First-principles data

At the r2SCAN level, ZnPd2Se3 in P-3m1 shows an energy above hull of 173 meV/atom, a cohesive energy of 3.25 eV/atom, a states at Fermi level of 0.11 per eV per atom, an unenhanced Sommerfeld coefficient of 1.62 mJ/(mol K²) and a density of 7.31 g/cm³.
According to r2SCAN, Rh2HfIn in P4/mmm has an energy above hull of 50 meV/atom, a cohesive energy of 5.73 eV/atom, a states at Fermi level of 0.40 per eV per atom, an unenhanced Sommerfeld coefficient of 3.80 mJ/(mol K²), a density of 12.3 g/cm³ and a formation energy with spin-orbit coupling of -0.825 eV/atom.
According to r2SCAN, Mg3TiTa3N8 in R-3m has an energy above hull of 90 meV/atom, a cohesive energy of 6.10 eV/atom, a states at Fermi level of 0.17 per eV per atom, an unenhanced Sommerfeld coefficient of 6.0 mJ/(mol K²), a density of 7.88 g/cm³ and a formation energy with spin-orbit coupling of -1.301 eV/atom.
According to r2SCAN, LaMgZnGe2 in I-4m2 has an energy above hull of 26 meV/atom, a cohesive energy of 3.55 eV/atom, a states at Fermi level of 0.41 per eV per atom, an unenhanced Sommerfeld coefficient of 4.80 mJ/(mol K²) and a density of 5.91 g/cm³.
According to r2SCAN, Ti4Mn3Rh in Pmmm has an energy above hull of 17 meV/atom, a cohesive energy of 4.57 eV/atom, a states at Fermi level of 0.59 per eV per atom, an unenhanced Sommerfeld coefficient of 11.20 mJ/(mol K²) and a density of 6.95 g/cm³.
At the r2SCAN level, Ta3V in Cmcm shows an energy above hull of 74 meV/atom, a cohesive energy of 7.12 eV/atom, a states at Fermi level of 1.02 per eV per atom, an unenhanced Sommerfeld coefficient of 9.60 mJ/(mol K²), a density of 14.34 g/cm³ and a formation energy with spin-orbit coupling of 0.013 eV/atom.
At the r2SCAN level, CaLa2Rh4As3 in P-4m2 shows an energy above hull of 71 meV/atom, a cohesive energy of 5.05 eV/atom, a states at Fermi level of 0.28 per eV per atom, an unenhanced Sommerfeld coefficient of 6.6 mJ/(mol K²) and a density of 8.08 g/cm³.
According to r2SCAN, MgRuSi in I4mm has an energy above hull of 43 meV/atom, a cohesive energy of 4.70 eV/atom, a states at Fermi level of 0.08 per eV per atom, an unenhanced Sommerfeld coefficient of 0.60 mJ/(mol K²) and a density of 5.84 g/cm³.
At the r2SCAN level, La2Pt4AgZn3 in P-4m2 shows an energy above hull of 55 meV/atom, a cohesive energy of 4.59 eV/atom, a states at Fermi level of 0.43 per eV per atom, an unenhanced Sommerfeld coefficient of 10.2 mJ/(mol K²), a density of 11.59 g/cm³ and a formation energy with spin-orbit coupling of -0.779 eV/atom.
According to r2SCAN, Ca3VPd12 in P4/mmm has an energy above hull of 36 meV/atom, a cohesive energy of 4.22 eV/atom, a states at Fermi level of 0.64 per eV per atom, an unenhanced Sommerfeld coefficient of 24.3 mJ/(mol K²) and a density of 9.15 g/cm³.
At the r2SCAN level, ScTiAl6 in P4/mmm shows an energy above hull of 16 meV/atom, a cohesive energy of 4.23 eV/atom, a states at Fermi level of 0.35 per eV per atom, an unenhanced Sommerfeld coefficient of 6.56 mJ/(mol K²) and a density of 3.25 g/cm³.
According to r2SCAN, CaFe5Si3 in Cmcm has an energy above hull of 68 meV/atom, a cohesive energy of 4.62 eV/atom, a states at Fermi level of 0.49 per eV per atom, an unenhanced Sommerfeld coefficient of 10.44 mJ/(mol K²) and a density of 5.12 g/cm³.